First-principles data

crystal & symmetry & theory & theoretical band gap with spin-orbit coupling [eV] \\
\hline
tetragonal Bi$_2$Pd$_2$HfMg & I$\bar{4}$2d, tetragonal & HSE06 & 0.00 \\
orthorhombic Ir$_2$Ru$_3$Ca$_2$B$_4$ & Fmmm, orthorhombic & r²SCAN & 0.00 \\